First-principles data

Formula & Symmetry & Functional & Volume of the unit cell (hexagonal axes, Z = 3) [Å³] & Volume per atom [Å³] \\
\hline
P13C2 & R-3m & GGA-PBEsol & 734.1 & 16.31 \\